In2Hf3S6 (space group C2/m) | r2SCAN | avg. Im ε_inter for λ from 800 to 2500 nm: 7.0
CaLaIrCu (space group Amm2) | r2SCAN | avg. Im ε_inter for λ from 800 to 2500 nm: 27
TiNiRuIr (space group Pmmm) | r2SCAN | avg. Im ε_inter for λ from 800 to 2500 nm: 44
SmScSi (space group I4/mmm) | r2SCAN | avg. Im ε_inter for λ from 800 to 2500 nm: 18
Ru5IrGa6 (space group Immm) | r2SCAN | avg. Im ε_inter for λ from 800 to 2500 nm: 8.1
DyIrSi3 (space group I4mm) | r2SCAN | avg. Im ε_inter for λ from 800 to 2500 nm: 27
TaRuSi (space group Ima2) | r2SCAN | avg. Im ε_inter for λ from 800 to 2500 nm: 35
Sr4Pt3Ge (space group Pmm2) | r2SCAN | avg. Im ε_inter for λ from 800 to 2500 nm: 16
La4Cu3Sb8 (space group I-42m) | r2SCAN+rVV10 | avg. Im ε_inter for λ from 800 to 2500 nm: 15
HfNiIr (space group P6_3/mmc) | r2SCAN | avg. Im ε_inter for λ from 800 to 2500 nm: 23
CaAu10Al2 (space group Fmmm) | r2SCAN | avg. Im ε_inter for λ from 800 to 2500 nm: 57
V2WCr (space group P4/mmm) | r2SCAN | avg. Im ε_inter for λ from 800 to 2500 nm: 33
La3ScP5 (space group P6_3/mcm) | r2SCAN | avg. Im ε_inter for λ from 800 to 2500 nm: 9.9
TiNbP2 (space group P-3m1) | r2SCAN | avg. Im ε_inter for λ from 800 to 2500 nm: 33
OsB2 (space group P6_3/mmc) | r2SCAN | avg. Im ε_inter for λ from 800 to 2500 nm: 25
Y3Ru3Ga8 (space group Immm) | r2SCAN | avg. Im ε_inter for λ from 800 to 2500 nm: 40
Nb4Ru4Ir (space group I4/mmm) | r2SCAN | avg. Im ε_inter for λ from 800 to 2500 nm: 52
NiRh5Ga4 (space group P4/mmm) | r2SCAN | avg. Im ε_inter for λ from 800 to 2500 nm: 27
La2PdSn3 (space group Pmm2) | r2SCAN | avg. Im ε_inter for λ from 800 to 2500 nm: 31
CuTa2Te4 (space group Pm) | r2SCAN | avg. Im ε_inter for λ from 800 to 2500 nm: 16
Pt2AgB (space group R-3m) | r2SCAN | avg. Im ε_inter for λ from 800 to 2500 nm: 29
MgRhGe4 (space group I4/mcm) | r2SCAN | avg. Im ε_inter for λ from 800 to 2500 nm: 37
Pd6Sn2As (space group P-62m) | r2SCAN | avg. Im ε_inter for λ from 800 to 2500 nm: 31
Pd4Au3Sb (space group I4/mmm) | r2SCAN | avg. Im ε_inter for λ from 800 to 2500 nm: 35